Calculated properties

- Mn1 Mo1 O6 Sr2 [I4/m, No. 87]: r2SCAN+U (remark: without LO-TO splitting) top zone-centre optical mode 754 1/cm
- NbRh [Pm-3m], on the lattice of MnRh: optPBE-vdW (remark: without LO-TO splitting) top zone-centre optical mode 156 1/cm
- strontium digermanide (SrGe2) [R-3m, No. 166]: DFT (PBEsol) (remark: without LO-TO splitting) top zone-centre optical mode 226 1/cm
- Ni1 O10 U3 [P-1, No. 2]: r2SCAN+U (remark: without LO-TO splitting) top zone-centre optical mode 835 1/cm